First-principles data

r2SCAN+U gives the strontium vanadium oxide Sr<sub>3</sub>V<sub>5</sub>O<sub>12</sub> (space group Ia-3d) a volume of the unit cell (160 atoms) of 2061 Å³. GGA-PBEsol predicts that low-temperature 4H-strontium manganite (remark: not the ground state) has a volume of the unit cell of 462.4 Å³ and a number of atoms in the cell of 40. GGA-PBEsol gives Mg1 O6 Si2 Zn1 (space group I222) a volume of the unit cell of 562.6 Å³ and a number of formula units Z of 4. HSEsol predicts that intermetallic CoNi<sub>2</sub>Ga (space group P4/mmm) has a volume of the unit cell of 45.07 Å³, a number of atoms in the cell of 4 and a volume per atom of 11.27 Å³. PET-MAD-S 1.6 (machine-learned potential) gives MgZnO2 (space group Pmn21) a volume of the unit cell of 94.44 Å³ and a number of formula units Z of 2. PET-MAD-S 1.6 (machine-learned potential) gives C1 Si2 Sn1 (space group Fmm2) a volume of the unit cell (Z = 4) of 296.4 Å³ and a volume per atom of 18.52 Å³. HSE gives Ba2La2InGa3Al4 (space group I4mm) a volume of the unit cell of 660.3 Å³, a number of atoms in the cell of 24 and a volume per atom of 27.51 Å³. r2SCAN+rVV10 predicts that the rubidium silver bromide RbAg<sub>3</sub>Br<sub>6</sub> (space group P1) has a volume of the unit cell of 292.8 Å³ and a number of formula units Z of 1. GGA-PBEsol predicts that YGaSi2 (space group P4/mmm) has a volume of the unit cell (Z = 1) of 70.92 Å³. GGA-PBEsol gives OsB (space group Immm) a volume of the unit cell of 83.17 Å³ and a number of formula units Z of 4. optPBE-vdW predicts that intermetallic Mg<sub>2</sub>InBi (space group P4/mmm) has a volume of the unit cell (4 atoms) of 103.3 Å³ and a volume per atom of 25.83 Å³. r²SCAN predicts that WCuSi2 (space group Cm) has a volume of the unit cell of 2070 Å³, a number of atoms in the cell of 160 and a volume per atom of 12.94 Å³. PET-OMat-S (machine-learned potential) gives In2 S2 Se1 (space group Cc) a volume of the unit cell of 586.7 Å³ and a number of formula units Z of 4. r2SCAN+SOC predicts that Ba1 Bi1 Ge1 Pt2 (space group P2<sub>1</sub>/m) has a volume of the unit cell (Z = 2) of 234.7 Å³ and a volume per atom of 23.47 Å³. GGA-PBEsol predicts that the sodium indium selenide Na<sub>5</sub>InSe<sub>4</sub> (space group P2<sub>1</sub>/m) has a volume of the unit cell of 517.0 Å³ and a number of atoms in the cell of 20. GGA-PBEsol gives Nb2Mo3 (space group R-3m) a volume of the unit cell (hexagonal axes) of 241.8 Å³ and a number of atoms in the cell of 15. vdW-DF3-opt2 gives the indium aluminum phosphide InAlP<sub>2</sub> (space group Pmn2<sub>1</sub>) a volume of the unit cell of 185.5 Å³ and a number of formula units Z of 2. r²SCAN predicts that Ba4 O1 Se3 (space group R-3m) has a volume of the unit cell (hexagonal axes) of 772.2 Å³, a number of formula units Z of 3 and a volume per atom of 32.18 Å³. HSE gives the lanthanum tungsten nitride La<sub>2</sub>WN<sub>4</sub> (space group Fddd) a volume of the unit cell (Z = 8) of 948.4 Å³. GGA-PBEsol predicts that Fr1 Na2 S4 Sb1 (space group I-42m) has a volume of the unit cell (Z = 2) of 479.4 Å³. r²SCAN predicts that Cu1 O8 Se2 Tl1 (space group R-3) has a volume of the unit cell (hexagonal axes) of 529.2 Å³, a number of atoms in the cell of 36 and a volume per atom of 14.70 Å³. r²SCAN predicts that Li8 O1 S3 (space group Pm-3m) has a volume of the unit cell of 160.5 Å³, a number of atoms in the cell of 12 and a volume per atom of 13.37 Å³. HSE06+D3(BJ) predicts that C1 Se1 Ta2 Te1 (space group Cm) has a volume of the unit cell of 170.3 Å³ and a number of atoms in the cell of 10. r²SCAN predicts that intermetallic VPd<sub>3</sub>Pt<sub>2</sub> (space group Cmmm) has a volume of the unit cell of 177.1 Å³ and a number of formula units Z of 2.